Simulation summary

Task: estimate the r2SCAN+rVV10 result for K3YU2S6 in C2/m.
Answer: K 3p PDOS per atom integrated over occupied states 6.0, barycentre of the filled part of the K 3p band referenced to the Fermi energy -15.17 eV, Y 4d PDOS per atom integrated over occupied states 1.7, U 6d PDOS per atom integrated over occupied states 2.0, U 5f PDOS per atom integrated over occupied states 3.1 and barycentre of the filled part of the U 5f band referenced to the Fermi energy -0.52 eV